| Crystal | Space group | Case | Method | Remark | Result | measured |
|---|---|---|---|---|---|---|
| AuPS2 | Cm | +0.8% uniaxial strain along [001] | PET-OMAD-S+D3(BJ) (machine-learned potential) | - | lowest zone-centre optic mode frequency (negative when imaginary) 79.38 cm^-1 | - |
| Sc₅Zr₅Bi₆ | Amm2 | - | DFT (r2SCAN) | - | elastic constant C44 35.5 GPa; elastic constant C55 33.1 GPa; elastic constant C66 31.8 GPa | - |
| AlB2-type TiB2 | P6/mmm | - | BLYP | - | bulk elastic modulus 235 GPa | bulk modulus = 252 GPa (hexagonal, from single-crystal elastic constants) |
| Si2BAs | I-42d | holes | HSE06 with spin–orbit coupling | - | largest ratio of power factor to scattering time at 300 K 12 ×10¹⁰ W/(m K² s); largest ratio of power factor to scattering time at 600 K 40 ×10¹⁰ W/(m K² s); largest ratio of power factor to scattering time at 900 K 76 ×10¹⁰ W/(m K² s) | - |
| 6H-SiC | P6₃mc | - | DFT-PBEsol | - | calculated direct gap Eg,dir 3.018 eV | SiC (cubic, F-43m): smallest direct gap = 6.0 eV (300 K) |
| VRu₃ | Pmm2 | - | DFT (r2SCAN) | - | Vzz(V) -1.30 ×10²¹ V/m²; asymmetry parameter of the electric field gradient at V 0.64; magnitude of CQ(V) 1.64 MHz; V NQR frequency ν_NQR (highest line) 0.336 MHz | - |
| BaCaAg₄Sn₄ | Cmmm | - | MACE-MPA-0 (machine-learned potential) | - | ω_max(Γ) of the simulation cell 163.9 cm^-1; alloy formation enthalpy from the I4/mmm parent compounds BaAg₂Sn₂ and CaAg₂Sn₂ 9.619 meV atom⁻¹ | - |
| CaMgAu₂Si | I-4m2 | - | PBEsol+D3 | - | volume 19.8 Å^3/atom | - |
| Cs₂Ge₂Te₅ | C2/c | - | r²SCAN+rVV10 | - | bulk elastic modulus 11 GPa | - |
| Y2Co2B2C | C2/m | - | DFT (r2SCAN) | - | formation energy -0.44 eV per atom | - |
| MgTm(110) slab | Pm-3m | 5.4 Å slab | PBEsol+SOC | - | E_vac − EF 3.39 eV | - |
| Ca₂Cu₇Al₃ | P2/m | - | DFT (r2SCAN) | - | elastic constant C11 139 GPa; elastic constant C12 72.4 GPa; elastic constant C13 57.7 GPa; elastic constant C22 182 GPa; elastic constant C23 65.5 GPa; elastic constant C33 157 GPa | - |
| MnPd₅(151) slab | Cmmm | - | DFT (r2SCAN) | - | E_vac − EF 4.77 eV | - |
| Ag₂BeSnSe₄ | I-42m | substitutional Cr on the Sn site (Cr(Sn)), at the allowed chemical potentials that minimize its formation energy | r²SCAN+rVV10 with HSE06 band edges | further charges may be stable | energy of defect formation with the Fermi level at the gap centre 1.17 eV | - |
| Ta2Cr3Fe | R-3m | - | DFT-PBEsol | - | volume 13.1 Å^3/atom | - |
| SrZn₂N₂ | P-3m1 | p-type carriers | r²SCAN with spin–orbit coupling | The undoped crystal's own electrons and holes change the coefficient by 10 μV/K or more up to 10¹⁸ per cm³ at 900 K, and the second set's often at heavier doping and lower temperature too. Those values hang on the gap, and on giving electrons and holes the same relaxation time. r2SCAN usually makes a gap too narrow. HSE06 gives these bands a gap of 1.65 eV | S (300 K, doping 1e+18 cm⁻³) 549 uV/K; S (300 K, doping 1e+19 cm⁻³) 352 uV/K; S (300 K, doping 1e+20 cm⁻³) 171 uV/K; S (300 K, doping 1e+21 cm⁻³) 63 uV/K | - |